Computed values

r2SCAN predicts that magnesium zinc oxide (MgZn₇O₈) (No. 8) has an elastic modulus c11 of 212 GPa, an elastic modulus c12 of 110 GPa, an elastic modulus c13 of 110 GPa, an elastic modulus c22 of 208 GPa, an elastic modulus c23 of 125 GPa and an elastic modulus c33 of 208 GPa.
r2SCAN gives melilite-type Ba₂ZnGe₂O₇ an electronic part of the relative permittivity (εel) of 3.14, an ionic part of the relative permittivity of 5.82, a refraction index of 1.77, a linear birefringence of 0.009, a reflectance in the transparent region below the gap of 0.077 and an electronic polarizability αe of 19.4 Å³ per formula unit. When it is measured, the refractive index is 1.752 (at 589 nm, middle principal value).
r2SCAN+U predicts that sodium zinc chromium fluoride (NaZnCrF₆) (No. 163) has a Zn quadrupolar coupling constant CQ (absolute value) of 6.60 MHz, a highest zero-field quadrupole resonance frequency of the Zn nuclei of 1.98 MHz, an EFG tensor eigenvalue Vzz for Cr of 0.66 ×10²¹ V/m², a quadrupole asymmetry parameter for chromium of 0.00, a Cr quadrupolar coupling constant CQ (absolute value) of 2.39 MHz and a highest zero-field quadrupole resonance frequency of the Cr nuclei of 1.19 MHz.
HSE06 predicts that the Ag 3d5/2 level in thulium silver selenide (TmAgSe₂) (No. 19) has a core-level binding energy referenced to the VBM of 365.54 eV.